DFT results

amorphous Si36B35Al29 oxide by r²SCAN+rVV10 (remark: a learned potential made the glass) => average Born dynamical charge of aluminum 2.72 e, average Born dynamical charge of boron 2.17 e, average Born dynamical charge of oxygen -1.61 e, average Born dynamical charge of silicon 3.19 e